| Formula | Symmetry | Functional | Cell volume (22 atoms) [Å³] |
|---|---|---|---|
| Na2W2O7 | P-1 | r²SCAN+rVV10 | 296.6 |